Calculated properties

| formula | symmetry | case | theory | vacuum work function [eV] |
|---|---|---|---|---|
| PtNi3 | I4/mmm, No. 139 | (100) slab, 7.2-Å-thick slab | r2SCAN | 5.04 |
| ErZnTl | P63/mmc, No. 194 | (11-21) slab, terminated by a half layer of ZnTl, with Er beneath | r2SCAN | 3.85 |